Calculated properties

Formula	Space group	System	Functional	Remark	Result	observed
Ca₂InN	Cmcm, No. 63	-	r2SCAN meta-GGA	-	real dielectric function ε_1(633 nm) 6.7; ε″(633 nm) 10	-
Y₂MnCrO₆	P2₁/c, No. 14	-	r²SCAN+U	-	pressure coefficient of the highest-frequency mode 5.7 cm-1/GPa; mode Grüneisen parameter of the highest-frequency phonon 1.66; lowest mode gamma of vibrations at 50 cm-1 or higher 0.76; elastic bulk modulus 195 GPa	-
Pr₃Ga₃Ge₂O₁₀S₃	P-62c, No. 190	-	PBE0	4f levels left out	calculated band gap E_g 5.30 eV	-
CaRhAl	Pnma, No. 62	-	r2SCAN meta-GGA	-	unscreened Drude ħω_p 4.37 eV; minimum principal-axis bare plasma energy ħω_p,min 4.07 eV; energy of the lowest-lying plasmon 13.46 eV; −Re(ε)/Im(ε) at a wavelength of 633 nm 0.22; solar absorptance of an opaque sample 37 %; visible transmittance T_vis at a film thickness of 10 nm 24 %	-
BiFe₂OsO₈	Cmmm, No. 65	-	r²SCAN+U	-	free-carrier plasma frequency 0.61 eV; rms band velocity at the Fermi level 1.03 ×10⁵ m/s; ρλ 153 ×10⁻¹⁶ Ω m²; min. plasma freq. 0.23 eV; largest principal plasma frequency 0.80 eV; figure of merit ρλ along the optimal transport axis 94.1 ×10⁻¹⁶ Ω m²	-
In₀.₁₂₅Al₀.₅₆₂₅Ga₀.₃₁₂₅N/AlₓGa₁₋ₓN (x = 0.125) heterojunction grown on GaN(10−10)	-	-	HSE06 + spin-orbit coupling	-	conduction band discontinuity ΔE_c (positive if higher in Al₀.₁₂₅Ga₀.₈₇₅N) -0.0708 eV; calculated band gap E_g of In₀.₁₂₅Al₀.₅₆₂₅Ga₀.₃₁₂₅N 3.71 eV; calculated band gap E_g of Al₀.₁₂₅Ga₀.₈₇₅N 3.42 eV	-
Rb₂PbZn₂Se₄	C2/m, No. 12	-	HSE06 hybrid DFT	-	calculated band gap E_g 2.05 eV	-
TaNb	P21/m	-	r2SCAN meta-GGA	-	width of the hyperbolic region 0.00 eV; absorptive part ε_2 of the interband dielectric function averaged from 800 to 2500 nm 20	-
MgCu2-type PrNi₂	-	-	r2SCAN meta-GGA	-	shear modulus of elasticity 37.9 GPa; elastic modulus 103 GPa; Poisson's ratio ν 0.35; crystallographic density D_x 8.82 g/cm³; bulk modulus (K) 116 GPa; A_U 0.10	-
CuSbS	Pnma, No. 62	-	r2SCAN meta-GGA	-	ratio of absorption cross-section to particle volume for a small sphere suspended in water at wavelengths of 400 to 700 nm 9.8 μm²/μm³; ratio of absorption cross-section to particle volume for a small sphere suspended in water at wavelengths of 700 to 1350 nm 2.7 μm²/μm³	-
Sr₃SeS₂	P-3m1, No. 164	-	r²SCAN+rVV10	-	closest Sr–S contact distance 3.02 Å; closest Sr–Se contact distance 3.09 Å	-
zinc-blende aluminum nitride	-	-	r2SCAN meta-GGA	-	crystallographic density D_x 3.26 g/cm³; cohesion energy 5.80 eV per atom	AlN (hexagonal, P63mc): cohesive energy = 5.8 eV per atom (atomization energy from thermochemical data at 298 K); AlN (point group 6mm, P63mc): density = 3.26 g/cm³
Ti3N2S	P63/mmc	-	r2SCAN meta-GGA	-	ratio of absorption cross-section to particle volume for a small sphere suspended in water at wavelengths of 400 to 700 nm 31 μm²/μm³; ratio of absorption cross-section to particle volume for a small sphere suspended in water at wavelengths of 700 to 1350 nm 2.5 μm²/μm³	-
MgCd4Se5	I-4	Se vacancy, site 2c at 0 0.5 0.25	r²SCAN+rVV10 with HSE06 band edges	further charges may be stable	E_ZPL (electron capture, initial charge +1) 1.27 eV; E_rel (e⁻ capture at q = +1) 0.94 eV; average phonon energy for electron capture in charge state +1 10 meV; HR factor S, lower limit (e⁻ capture, charge state +1) 92.1; classical barrier for nonradiative electron capture in the +1 charge state 0.03 eV	-
ScMgRh₄	F-43m, No. 216	-	r2SCAN meta-GGA	-	Sc 3d PDOS at E_F (states/eV/Sc atom) 0.31; Rh 4d PDOS at E_F (states/eV/Rh atom) 0.76	-
BaZrN₂	P4/nmm, No. 129	-	r²SCAN + spin-orbit coupling	-	undoped electrical conductivity over relaxation time at 900 K 0.0018 ×10¹⁸ per Ω m s	-
RbCuCl₂F	I4/mcm, No. 140	-	r²SCAN+U	-	site-averaged Cu spin moment (incl. induced contributions) 1 μB	-
BiIn₃Te₆	P2₁/m, No. 11	-	r²SCAN+rVV10 shifted to the HSE06 gap	-	refractive index extrapolated to infinite wavelength 4.39; ε_∞ 19.3; index of refraction at 589 nm 4.26; long-wavelength birefringence 0.860; birefringence at 589 nm 0.622; direct-transition absorption onset at α = 1 × 10⁴ cm⁻¹ 0.67 eV	-
Cs₂RbMnF₆	I4/m, No. 87	-	r²SCAN+U shifted to the HSE06 gap	-	direct-transition absorption onset at α = 1 × 10⁴ cm⁻¹ 6.07 eV; calculated energy difference ΔE (absorption onset minus band gap) 2.53 eV; direct-transition absorption onset at α = 10 × 10⁴ cm⁻¹ 7.00 eV; α at 589 nm (direct transitions only) 0.00 per μm; theoretical maximum power conversion efficiency of a 0.5 μm thick solar cell from direct absorption 0.3 %	-
URh₅Zn₂	I4/mmm, No. 139	-	r2SCAN meta-GGA	-	U 6d PDOS per atom integrated over occupied states 3.2; U 6d-band center vs. E_F (occupied states) -3.52 eV; U 5f PDOS per atom integrated over occupied states 2.8; U 5f-band center vs. E_F (occupied states) -1.94 eV; Rh 4d PDOS per atom integrated over occupied states 8.3; Rh 4d-band center vs. E_F (occupied states) -2.76 eV	-
YMgAg₄Al₂	R-3m, No. 166	-	r2SCAN meta-GGA	-	reflectance at 450 nm 50 %; reflectance at 550 nm 48 %; reflectance at 633 nm 67 %; reflectance at 650 nm 70 %	-
PuMnBe₂H₈	P-31m, No. 162	-	r2SCAN meta-GGA	-	hole effective mass in the ab plane 2.5 m_0; c-axis hole mass m_h,c 5.0 m_0	-
Pb₂Zn₃(PO₄)₂(TeO₃)₂	P2₁/c, No. 14	-	r2SCAN meta-GGA	-	E_form -1.77 eV per atom	-
Hf₄Rh₃Zn	I4/mmm, No. 139	-	r2SCAN meta-GGA	-	lightness (L*) 73; colour parameter a* 4; b* coordinate in CIELAB colour space 8; C* value in CIELAB color space 9	-